Simulation summary

We ran SevenNet-l3i5 (machine-learned potential) on ordered In0.2Al0.8Sb in Cm, #8 and found that its unit-cell volume is 628.1 Å³, its number of atoms in the cell is 20 and its volume per atom is 31.41 Å³.

We ran r²SCAN on Zn2Sn2Sb3P in C2 and found that its volume of the conventional unit cell is 464.5 Å³ and its number of atoms in the cell is 16.

We ran SCAN on cubic dimagnesium silicide and found that its unit cell volume (12 atoms) is 251.8 Å³.

We ran MACE-MPA-0+D3(BJ) (machine-learned potential) on β-quartz germanium(IV) oxide and found that its cell volume V (Z = 3) is 148.7 Å³ and its volume per atom is 16.52 Å³.

We ran PET-OMAD-S (machine-learned potential) on Al8P5Sb3 in Pm and found that its unit cell volume is 372.6 Å³ and its number of formula units Z is 1.

We ran r²SCAN on VCrCo in P4/nmm, #129 and found that its unit cell volume (6 atoms) is 73.02 Å³.

When AgPbAlTe3 in Cm is calculated with r²SCAN, the cell volume V is 417.3 Å³, the number of formula units Z is 2 and the volume per atom is 34.78 Å³.

We ran Stillinger-Weber (force field) on ordered ZnS0.6Te0.4 in Imm2, #44 and found that its cell volume (20 atoms) is 466.9 Å³ and its volume per atom is 23.35 Å³.

We ran GFN1-xTB (tight binding) on CSi3 in R3m, #160 and found that its unit cell volume (hexagonal axes, 12 atoms) is 195.3 Å³ and its volume per atom is 16.27 Å³.

We ran r²SCAN on LuBiF6 in Cmme, #67 and found that its unit cell volume (Z = 4) is 441.3 Å³.

We ran EAM (force field) on FeNi in Pm-3m, #221 and found that its cell volume V is 21.66 Å³ and its number of formula units Z is 1.

When CoAg3Ti3Al in C222, #21 is calculated with EAM (force field), the volume of the unit cell (Z = 2) is 267.8 Å³ and the volume per atom is 16.74 Å³.